Simulation summary

* WO₂F₂ [Cmcm, No. 63]: r2SCAN+rVV10 and r2SCAN mean longitudinal polar phonon 80 meV
* Sr(BF₄)F [C2/c, No. 15]: DFT (r2SCAN) distance to the next valence band 0.14 eV
* TbFeGe [P4/nmm, No. 129]: DFT (r2SCAN) density 8.27 g/cm³, energy above competing phases 99 meV/atom, states at Fermi level 0.49 per eV per atom
* HfNiZn₁₁ [C2/m, No. 12]: DFT (r2SCAN) states at the Fermi level per eV per atom of its element (Hf 5d) 0.96, states at the Fermi level per eV per atom of its element (Ni 3d) 0.56, states at the Fermi level per eV per atom of its element (Zn 3d) 0.008
* Ba₅In₂Al₂IrO₁₃Cl [P6₃/mmc, No. 194]: r2SCAN shifted to the HSE06 gap refractive index at long wavelengths 1.99, electronic permittivity 3.96, refractive index at 589 nm 2.10, birefringence at long wavelengths 0.062, birefringence at 589 nm 0.186, onset of direct absorption at 1 per μm 1.82 eV
* Mg₂ZrPd₉ [P4/mmm, No. 123]: DFT (r2SCAN) states at the Fermi level 0.82 per eV per atom
* LaPd₆Sb [P4/mmm, No. 123]: DFT-PBEsol formation energy -0.58 eV per atom
* Al₂TiO₅ [Cmc2₁, No. 36]: DFT (r2SCAN) (remark: signs depend on the cell's orientation) ions' part of the Pockels coefficient (r51) -1.91 pm/V, ions' part of the Pockels coefficient (r33) -2.26 pm/V, ions' part of the Pockels coefficient (r42) -1.00 pm/V, ions' part of the Pockels coefficient (r13) 0.21 pm/V, ions' part of the Pockels coefficient (r23) -0.43 pm/V